DFT results

compound  symmetry  system  functional  remark  result
Ti₂TcAl  Pmma  -  r2SCAN meta-GGA  -  cell volume per atom 15.4 Å³/atom
CdAlCl4  P-1  -  r2SCAN+rVV10  -  ΔE_f -1.58 eV atom⁻¹
Na₃ReBr₈  C222  -  r2SCAN+rVV10  -  cell volume per atom 29.6 Å³/atom
c-In₂O₃  -  -  r2SCAN meta-GGA  -  static k value 10.5
ScHfNi₄Ga₂  P6̄m2  -  r2SCAN meta-GGA  -  Sc 3d contribution to N(E_F) in states per eV per Sc atom 0.65; Hf 5d contribution to N(E_F) in states per eV per Hf atom 0.74; Ni 3d contribution to N(E_F) in states per eV per Ni atom 0.42; Ga 4s contribution to N(E_F) in states per eV per Ga atom 0.025; Ga 4p contribution to N(E_F) in states per eV per Ga atom 0.67
SrCaIr₂N₂  P4̄m2  -  r2SCAN meta-GGA  -  elastic stiffness C11 429 GPa; elastic stiffness C12 54.7 GPa; elastic stiffness C13 50.8 GPa; elastic stiffness C33 123 GPa; elastic stiffness C44 34.8 GPa; elastic stiffness C66 28.6 GPa
Ag₂GaAl₄  R3̄m  -  r2SCAN meta-GGA  -  unscreened Drude plasma energy 8.11 eV; lowest principal unscreened plasma frequency 7.00 eV; lowest volume plasmon energy E_p 13.16 eV; quasi-static Q_LSPR (−ε_1/ε_2) at 633 nm 1.1; solar absorptance of an opaque sample 18 %; daylight transmittance of a 10 nm film 12 %
YAuGe  P6₃mc  -  BLYP  -  ΔE_f -0.82 eV atom⁻¹
Ca₄CuNi  Pmn2₁  -  DFT (PBEsol)  -  mean density of states in a window of roughly ±0.4 eV centred on E_F 0.734 states/eV per atom; alloy formation enthalpy from the Pnma parent compounds Ca₂Ni and Ca₂Cu -2.673 meV/atom
CoAl(100) grown on Sb(0001), coincidence cell 2  -  -  r2SCAN+rVV10  -  work of separation W_sep 3.29 J m⁻²; shortest interfacial contact distance 2.38 Å; work function of CoAl minus that of Sb 0.177 eV
La₃MnInS₇  P6₃  -  r2SCAN shifted to the HSE06 gap  -  RI (long-wavelength limit) 2.46; electronic dielectric constant 6.06; n at 589 nm 2.60; optical birefringence (λ → ∞) 0.013; birefringence value (Δn) at λ = 589 nm 0.029; Abbe's number 14
Nb₃GaSi  Cmmm  -  r2SCAN meta-GGA  -  compression modulus 191 GPa
Cu6TaVTe8  P-4m2  Sb substituting for Te (next to 3 Cu and 1 V), 12.5% Sb  r2SCAN meta-GGA  -  a-axis length 8.375 Å; lattice parameter c 5.947 Å; avg. dopant–NN distance (4 neighbors) 2.567 Å; relative change in volume per atom -0.130 %
C13H10CdCl2N6  P-1  -  r2SCAN+rVV10  -  convex hull distance ΔE_hull 182 meV/atom; cohesion energy 5.03 eV atom⁻¹; calculated density 2.00 g/cm3
ZnGeO3  Pnma  neutral Zn vacancy, Zn-rich  r2SCAN meta-GGA  -  defect formation energy (no ionic relaxation) 7.08 eV
LaRh₂GaSb  P4/nmm  121Sb Mössbauer effect  r2SCAN meta-GGA  -  Sb isomer shift δ (vs. InSb) 2.06 mm/s; antimony nuclear quadrupole coupling e²Qq 1.65 mm/s; EFG tensor eigenvalue V_zz for Sb -3.77 ×10²¹ V/m²; electric field gradient asymmetry η at the antimony nucleus 0.00
AuI  C2/m  sheet, 1 layer  PBEsol+D3(BJ)  -  surface electron affinity χ 3.17 eV
HfRhCuIn  F4̄3m  -  r2SCAN meta-GGA  -  DOS at E_F with SOC 0.55 per eV per atom
NbV₂S  Cmcm  -  r2SCAN meta-GGA  -  compression modulus 214 GPa
Mg₂PtZn  I4̄m2  -  r2SCAN meta-GGA  -  Re(ε) at 633 nm -6.9; absorptive part ε_2 of the complex permittivity for 633 nm light 26
NbFe₄Co  F4̄3m  -  r2SCAN meta-GGA  -  site-resolved magnetic moment (Nb) -0.83 μ_B; site-resolved magnetic moment (Fe) 2.42 μ_B; site-resolved magnetic moment (Co) 1.96 μ_B
AlN(112̄0) grown on Ba₄As₂O(001)  -  -  r2SCAN+rVV10  -  work of separation W_sep 0.95 J m⁻²; shortest interfacial contact distance 2.63 Å; interface dipole 0.88 eV
HgCd₂O₃  Imm2  -  r2SCAN + spin-orbit coupling  The undoped crystal's own electrons and holes change the coefficient by 10 μV/K or more up to 10²⁰ per cm³ at 300 K, up to 10²⁰ at 600 K and up to 10²¹ at 900 K, and the second set's often at heavier doping and lower temperature too. Those values, of which some even have their sign reversed, hang on the gap, and on giving electrons and holes the same relaxation time. r2SCAN usually makes a gap too narrow. HSE06 gives these bands a gap of 0.29 eV  σ_a/τ (undoped, 300 K) 0.90 ×10¹⁸ per Ω m s; σ_a/τ (undoped, 600 K) 3.5 ×10¹⁸ per Ω m s; σ_a/τ (undoped, 900 K) 6.9 ×10¹⁸ per Ω m s; b-axis electrical conductivity per relaxation time σ/τ of the undoped material at room temperature 0.90 ×10¹⁸ per Ω m s; b-axis electrical conductivity per relaxation time σ/τ of the undoped material at 600 K 3.5 ×10¹⁸ per Ω m s; b-axis electrical conductivity per relaxation time σ/τ of the undoped material at 900 K 6.7 ×10¹⁸ per Ω m s
Co₇Ag₅Cu₂  P3m1  cadmium on the copper site (Cd_{Cu}) (site 2 of 2), 16.7% Cd  PBEsol+DMFT  -  largest paramagnetic-state d-shell local moment at long times 1.462 μ_B; largest instantaneous d-shell magnetic moment 1.806 μ_B